r²SCAN run on monoclinic V4Ta2CN2 (C2, No. 5) finished: unit-cell volume (Z = 2) = 207.4 Å³, volume per atom = 11.52 Å³
TM run on hexagonal CuAuHf4C2 (P-6m2, No. 187) finished: volume of the conventional unit cell = 124.3 Å³, number of formula units Z = 1, volume per atom = 15.54 Å³
r2SCAN+D3(BJ) run on hexagonal PdSrO3 (P6_322, No. 182) finished: cell volume (Z = 2) = 150.3 Å³
PET-MAD-S 1.6 (machine-learned potential) run on rhombohedral GaIn3Sb3P (R3m, No. 160) finished: conventional cell volume (hexagonal axes) = 741.9 Å³, number of atoms in the cell = 24, volume per atom = 30.91 Å³
r²SCAN run on Fe2CoAl (F-43m) finished: unit cell volume (16 atoms) = 186.6 Å³
r²SCAN run on Ti4PdPt3Sn2Si2 (Cmm2) finished: unit cell volume (Z = 2) = 438.2 Å³
GFN1-xTB (tight binding) run on trigonal MoTiS2Se2 (P3m1, No. 156) (remark: doubtful: it relaxed to a cell whose proportions differ from the given one's by over 8%) finished: cell volume V (Z = 2) = 223.5 Å³
r²SCAN run on La5Ni4 (C2/m) finished: volume of the unit cell (18 atoms) = 443.9 Å³, volume per atom = 24.66 Å³
MACE-MPA-0 (machine-learned potential) run on trigonal Ir2MoTi3 (P-3m1, No. 164) finished: cell volume = 180.5 Å³, number of formula units Z = 2
GGA-PBE run on tetragonal Al4PAs3 (I-42m, No. 121) finished: volume of the conventional unit cell = 364.7 Å³, number of atoms in the cell = 16, volume per atom = 22.80 Å³
r²SCAN run on orthorhombic Cu2CdO3 (Cmmm, No. 65) finished: unit cell volume = 138.9 Å³, number of formula units Z = 2, volume per atom = 11.58 Å³
HSE run on rhombohedral SrAg4As2 (R-3m, No. 166) finished: unit cell volume (hexagonal axes, 21 atoms) = 445.2 Å³, volume per atom = 21.20 Å³
PET-OMat-S (machine-learned potential) run on CoPdNi (C2/m) finished: conventional cell volume = 149.4 Å³, number of atoms in the cell = 12, volume per atom = 12.45 Å³
LDA+U run on rhombohedral In2ZnO4 (R3m, No. 160) finished: volume of the conventional unit cell (hexagonal axes, Z = 3) = 262.0 Å³
r²SCAN run on trigonal MnNi2S2 (P-3m1, No. 164) finished: unit cell volume = 69.65 Å³, number of atoms in the cell = 5, volume per atom = 13.93 Å³
HISS+SOC run on tetragonal InPt6Si (P4/mmm, No. 123) finished: volume of the unit cell = 120.4 Å³, number of formula units Z = 1
PET-OMat-S+D3(BJ) (machine-learned potential) run on tetragonal Al2PSb (P-4m2, No. 115) finished: volume of the conventional unit cell = 97.37 Å³, number of formula units Z = 1
GGA-PBEsol run on orthorhombic InYB2N4 (Pmmm, No. 47) finished: unit-cell volume = 84.28 Å³, number of atoms in the cell = 8, volume per atom = 10.54 Å³
PET-OMAD-S (machine-learned potential) run on monoclinic Ga4Te2SeS (Cm, No. 8) finished: cell volume (16 atoms) = 383.3 Å³, volume per atom = 23.96 Å³
GGA-PBEsol run on tetragonal Au2Ba5O8 (I4/mmm, No. 139) finished: unit cell volume = 509.9 Å³, number of formula units Z = 2
r2SCAN+rVV10 run on cubic Bi4Sn3 (P-43m, No. 215) finished: cell volume = 259.6 Å³, number of formula units Z = 1
GGA-PBEsol run on CrFeAl2Ge2 (P-4m2) finished: volume of the conventional unit cell = 87.02 Å³, number of formula units Z = 1
DFT-LDA run on tetragonal TaSiGe (P4/nmm, No. 129) finished: conventional cell volume (6 atoms) = 93.26 Å³
GGA-PBEsol run on tetragonal HfLa2O2 (I4/mmm, No. 139) finished: cell volume V = 238.6 Å³, number of atoms in the cell = 10, volume per atom = 23.86 Å³